Calculated properties

[r2SCAN+D3(BJ)] TaSnSSe3 (space group P3m1): cell volume (Z = 1) = 140.6 Å³, volume per atom = 23.44 Å³